Q: What does HSE06 give for triclinic FO4SV (space group P-1, No. 2)?
A: The theoretical minimum direct band gap is 3.06 eV.

Q: What does r2SCAN+rVV10 shifted to the HSE06 gap give for monoclinic C12H8Cu2N4S3 (space group P2/c, No. 13)?
A: The theoretical absorption onset energy minus bandgap is 0.32 eV, the direct optical absorption onset E_onset at 10 μm⁻¹ is 3.80 eV, the 589 nm absorption coefficient due to k-conserving transitions is 0.00 per μm and the η_max of an ideal 0.5 μm thick solar cell (direct transitions only) is 9.3 %.

Q: What does r2SCAN give for Al substituting for Ga in Zr2PdGa (space group P4/mmm) (12.5% Al)?
A: The density of states within about 0.4 eV of the Fermi energy is 0.733 states/eV per atom.

Q: What does r2SCAN give for monoclinic MnPd6Sb2 (space group C2/m, No. 12)?
A: The elastic tensor component C44 is 43.7 GPa, the elastic tensor component C55 is 28.3 GPa, the elastic tensor component C66 is 46.4 GPa, the elastic tensor component C15 is 17.0 GPa, the elastic tensor component C25 is 6.4 GPa and the elastic tensor component C35 is -17.1 GPa.

Task: estimate the r2SCAN result for Ti2V4Ge3C3 (space group C2/c).
Answer: bare plasma frequency ωpl 3.32 eV, Fermi-surface rms average of vF 3.04 ×10⁵ m/s, figure of merit ρ0λ 15.2 ×10⁻¹⁶ Ω m², ωp,min 2.10 eV, maximum plasma frequency 3.86 eV and best-axis ρλ 11.8 ×10⁻¹⁶ Ω m²

Task: estimate the r2SCAN+U result for tetragonal Ba3MoO15Ta4 (space group P4/mbm, No. 127).
Answer: ΔEf -3.2 eV atom⁻¹

Q: What does r2SCAN+U give for orthorhombic O3Rb2V (space group Cmcm, No. 63) (remark: without scattering by spins)?
A: The lattice thermal conductivity along the a axis at 300 K from the Boltzmann transport equation with r2SCAN+U is 1.47 W m⁻¹ K⁻¹, the κ_lat,b (300 K, BTE, r²SCAN+U) is 1.60 W m⁻¹ K⁻¹, the lattice thermal conductivity along the c axis at 300 K (BTE, r2SCAN+U) is 5.84 W m⁻¹ K⁻¹, the maximum directional κL at 300 K from the r2SCAN+U phonon Boltzmann transport equation is 5.84 W m⁻¹ K⁻¹ and the directionally averaged isotopically pure lattice thermal conductivity κ_lat at 300 K from the Boltzmann transport equation with r²SCAN+U is 2.98 W m⁻¹ K⁻¹.

Task: estimate the an estimate of Ce³⁺'s light (r2SCAN+U ΔSCF and a learned potential's force constants) result for orthorhombic CaHfO3 (space group Pnma).
Answer: estimated Stokes shift of the Ce³⁺ emission 0.55 eV and estimated FWHM of each of the two Ce³⁺ emission bands at 300 K 297 meV

Q: What does r2SCAN+rVV10 give for Ca6Bi2NS (space group Fm-3m)?
A: The mean atoms-in-molecules (AIM) basin volume for Ca is 15.3 Å³, the mean atoms-in-molecules (AIM) basin volume for Bi is 60.0 Å³, the mean atoms-in-molecules (AIM) basin volume for N is 19.5 Å³ and the mean atoms-in-molecules (AIM) basin volume for S is 30.3 Å³.

Q: What does r2SCAN give for monoclinic F4PdRb (space group C2/c, No. 15)?
A: The CBM effective mass is 2.40 m_e.

Q: What does HSE06 give for SrAgScS3 (space group P21/m)?
A: The high-frequency dielectric constant ε∞ is 5.96, the index of refraction (n) is 2.44, the birefringence Δn is 0.189, the sub-bandgap reflectance is 0.175 and the optical polarizability is 19.5 Å³ per formula unit.

Q: What does r2SCAN give for the (110) facet of diopside (CaMgO6Si2) (space group C2/c, No. 15) (outermost layer O, subsurface Mg)?
A: The surface energy per unit area is 1.1 J/m2.

Task: estimate the r2SCAN+rVV10 with HSE06 band edges result for Ce(111) on LiYF4(112) (scheelite structure).
Answer: n-type Schottky barrier 2.63 eV

Q: What does LDA give for hexagonal CaGeZn (space group P63mc, No. 186) (pressurized to 0.5 GPa)?
A: The lowest ω_opt(Γ) (< 0 if imaginary) is 89.51 cm^-1.

Q: What does r2SCAN+U give for orthorhombic LiO8U3 (space group Amm2, No. 38)?
A: The principal EFG component Vzz at the Li site is -0.055 ×10²¹ V/m², the EFG asymmetry parameter η at the Li site is 0.09, the size of the Li NMR quadrupolar coupling CQ is 0.053 MHz and the highest nuclear quadrupole resonance frequency of lithium is 0.027 MHz.

Task: estimate the r2SCAN result for tetragonal As2CuYb (space group P4/nmm, No. 129).
Answer: dNN(Cu–As) 2.46 Å, shortest As–As distance 2.76 Å and dNN(Yb–As) 2.95 Å

Task: estimate the r2SCAN result for tetragonal PtRh4Sc5 (space group P4/mmm, No. 123).
Answer: average net Bader charge per Sc atom 1.60 e, average net Bader charge per Rh atom -1.57 e and average net Bader charge per Pt atom -1.71 e

In experiments on NaOCN (R3m), the density is 1.937 g/cm³ (F5_1 type).
Q: What does r2SCAN give for NaOCN (space group R3m)?
A: The density ρ is 1.94 g/cc, the decomposition energy ΔEd (compound minus competing phases) is 79 meV/atom and the cohesion energy is 5.12 eV atom⁻¹.

Q: What does r2SCAN give for cubic AlO2Tl (space group Fd-3m, No. 227)?
A: The bulk modulus of elasticity is 107 GPa.

Task: estimate the r2SCAN+rVV10 result for the CoAl(110)/W-terminated tungsten carbide-structured WC(0001) interface.
Answer: work of separation 4.77 J/m2, adhesion work (no more than twice the surface energy of the metal) 4.77 J/m2, equilibrium contact angle 38.3 deg and interface spacing 2.22 Å

Task: estimate the r2SCAN result for Bi 4f core-level photoemission in tetradymite-type Bi2Se2Te (reference: bismuth, in space group 166).
Answer: EB referred to the valence-band maximum (VBM) 157.49 eV, XPS chemical shift 0.49 eV, initial-state shift 0.27 eV and final-state contribution to the core-level shift 0.22 eV

Q: What does r2SCAN+rVV10 give for monoclinic As2Ba6Br3I (space group C2/m, No. 12)?
A: The DOS(EF) (with SOC) is 0.36 per eV per atom.

Task: estimate the r2SCAN result for tetragonal CdNa2O4Si (space group I-4, No. 82).
Answer: ΔEf -2.2 eV atom⁻¹

Q: What does r2SCAN give for Zr8C4ON3 (space group R-3m)?
A: The reflectivity at 450 nm is 19 %, the reflectivity at 550 nm is 35 %, the reflectivity at 633 nm is 65 % and the reflectivity at 650 nm is 67 %.